Calculations on WV₃Ta₂ (R3̄m) (+2% biaxial strain in the (11-20) plane) with GGA-PBEsol yield a total energy per atom referenced to zero strain of 12.03 meV per atom and a mean biaxial stress (tension positive) of 6.354 GPa.

Calculations on GaCs₂H₃P₄O₁₄ (P2₁/c) with r²SCAN yield an average Bader charge of Cs of 0.93 e, an average Bader charge of Ga of 2.13 e, an average Bader charge of H of 0.67 e, an average Bader charge of P of 3.88 e and an average Bader charge of O of -1.54 e.

Calculations on Ga₂Al₂Sc₃N₇ (R3m) with GW (G0W0 from r2SCAN) yield a computed band gap Eg of 2.29 eV.

With r²SCAN, we obtain for Ti5NbZn2 (I4/mmm) a Vzz(Nb) of 6.65 ×10²¹ V/m², a η of the EFG at Nb of 0.00, a modulus of the niobium nuclear quadrupole coupling e²Qq/h of 51.5 MHz, a Nb NQR frequency ν_NQR (highest line) of 8.58 MHz, a Vzz(Zn) of -3.70 ×10²¹ V/m² and a η of the EFG at Zn of 0.00.

With r²SCAN, we obtain for TaSrTeO₆ (P3̄1c) an interband part of Im ε(ω) at a photon energy of 3 eV of 2.0 and an interband part of Im ε(ω) at a photon energy of 5 eV of 1.2.

Calculations on F on O's site next to interstitial F in monoclinic ZrO2 (P21/c) with r²SCAN (remark: F_O–F_i(+2) can rearrange into a lower defect; F_O–F_i can rearrange into a lower defect; F_i(+1) can rearrange into a lower defect; F_i can rearrange into a lower defect) yield a binding energy of the complex (F_O¹⁺ + Fᵢ¹⁺ → (F_O-Fᵢ)²⁺, positive = bound) of -0.04 eV.

With GGA-PBEsol, we obtain for Ti2SiMoC4 (P3m1) a V/N of 12.1 Å3/atom.

With HSE06, we obtain for a nitrogen substitutional on oxygen (N_O) in YScO₃ (yttrium scandate) (Ibca) (site 16f at 0.12 0.11 0.16) a ZPL of the conduction-band-to-defect transition (initial charge state 0) of 3.21 eV, a Franck–Condon shift for electron capture at charge 0 of 1.14 eV, an average phonon energy ⟨ħω⟩ for electron trapping at a defect of charge 0 of 57 meV, a lower bound on the HR factor for electron capture at charge 0 of 20.0, a classical electron capture barrier ΔEb (initial charge 0) of 0.94 eV and a vertical emission energy for radiative electron capture by the 0 state of 2.07 eV.

Calculations on Bi₁₁Ba₁₃O₃₆ (P1̄) with r²SCAN yield a V/N of 16.7 Å3/atom.

With HSE06, we obtain for AgRb₅O₂Te (P4/mmm) an enthalpy of formation of -0.99 eV per atom.

Calculations on Zn₄Mg₇La₃ (C2/m) with r²SCAN yield a B of 46.2 GPa.

With r2SCAN+rVV10, we obtain for C₅H₇ClN₂NiO₄ (Pna2₁) a B/G of 2.01, a longitudinal wave speed cL of 4.77 km/s, a transverse sound velocity of 2.61 km/s, an average elastic wave velocity vm of 2.91 km/s, a θ_Debye of 396 K and a minimal lattice thermal conductivity (k_min) of 1.2 W/(m·K).

With TM, we obtain for C₂H₁₂Ga₂N₂ (P2₁/c) a conduction-band effective mass of 1.35 m_e.

With r2SCAN+rVV10, we obtain for C₁₄H₁₆Cl₂N₄O₄ (C2/c) an enthalpy of formation of -0.34 eV per atom.

With r2SCAN + spin-orbit coupling, we obtain for electrons in famatinite Cu3SbS4 (I-42m) (remark: The undoped crystal's own electrons and holes change the coefficient by 10 μV/K or more up to 10²⁰ per cm³ at 300 K, up to 10²¹ at 600 K and up to 10²¹ at 900 K, and the second set's often at heavier doping and lower temperature too. Those values, of which some even have their sign reversed, hang on the overlap, and on giving electrons and holes the same relaxation time. r2SCAN can close a real gap. HSE06 gives these bands a gap of 0.43 eV) a maximum PF/τ at 300 K of 2.6 ×10¹⁰ W/(m K² s), a maximum PF/τ at 600 K of 7.2 ×10¹⁰ W/(m K² s) and a maximum PF/τ at 900 K of 5.7 ×10¹⁰ W/(m K² s).

With MACE-MPA-0 (machine-learned potential), we obtain for Ag₂Y₃Lu (P4/mmm) a V/N of 26.7 Å3/atom.

With HSE06, we obtain for Rb2Hg2SnTe4 (C2/m) a computed smallest direct gap of 1.21 eV, a computed band gap in the presence of spin-orbit coupling of 0.73 eV and a computed minimum direct band gap with spin-orbit coupling of 1.16 eV.

With r2SCAN+rVV10, we obtain for Ac2SiI2 (R-3m) (at 300 K) a median phonon MFP for thermal transport of 35 nm, a κ-weighted median phonon speed of 1.3 km/s and a median lifetime of heat-carrying phonons of 24 ps.

With rSCAN, we obtain for PbSnCa₂AsP (P4mm) an average DOS within approximately ±0.2 eV of the Fermi level of 0.225 states/eV per atom.

Calculations on C18H32Cl2N2O4 (P-1) with r2SCAN+rVV10 yield an elastic modulus c24 of -4.5 GPa, an elastic modulus c25 of 3.1 GPa, an elastic modulus c26 of -0.3 GPa, an elastic modulus c34 of -2.0 GPa, an elastic modulus c35 of -2.1 GPa and an elastic modulus c36 of -0.5 GPa.

Calculations on Zn₃Cu₇Ni₂ (I4/mmm) with r²SCAN yield a minimum copper–zinc bond distance d_min of 2.53 Å and a minimum nickel–copper bond distance d_min of 2.53 Å.

With HSEsol+SOC, we obtain for InGa2BAsP3 (Cm) a computed band gap Eg of 0.93 eV.

Calculations on Sc₂IO₆ (P4₂/mnm) with r²SCAN yield a ρ × λ (worst axis) of 54.3 ×10⁻¹⁶ Ω m².

Calculations on HoNbO₄ (holmium niobate) (C2/c) with r²SCAN yield an enthalpy of formation of -3.49 eV per atom.

With r²SCAN, we obtain for SnSc₂ (P6₃/mmc) a c-axis resistivity scaling figure of merit (ρ0λ) of 6.856 10⁻¹⁶ Ω m².

With r²SCAN, we obtain for Ti2ZrRuN4 (P-6m2) a V/N of 10.5 Å3/atom.

Calculations on the (010) surface plane of VO (vanadium monoxide) (Pmmn) (outermost layer VO, subsurface VO) with r2SCAN+U yield a surface formation energy of 1.36 J/m2.

With r²SCAN, we obtain for TaZr₄N₄ (I4/m) a vF (rms) of 4.68 10⁵ m/s, a plasma frequency along the a axis of 3.77 eV, a plasma frequency ωp along b of 3.77 eV and an unscreened plasma frequency along c of 2.86 eV.

Calculations on BiSr₃O₆ (R3̄) with r²SCAN yield a mean onsite force constant of the strontium atoms of 107 N/m, a mean onsite force constant of the bismuth atoms of 277 N/m and a mean onsite force constant of the oxygen atoms of 118 N/m.

Calculations on PdAg₃Br₆Cl₂ (C2/m) with r2SCAN+rVV10 yield a Vzz(Cl) of 16.1 ×10²¹ V/m², a η of the EFG at Cl of 0.27, a modulus of the chlorine nuclear quadrupole coupling e²Qq/h of 31.8 MHz and a Cl NQR frequency ν_NQR (highest line) of 16.1 MHz.

With MACE-MPA-0 (machine-learned potential), we obtain for Pd2CuIn (P4/mmm) an enthalpy of formation of -0.40 eV per atom.

With r²SCAN, we obtain for ZnNi₅Sc₆ (Cmmm) a bulk modulus of 110 GPa.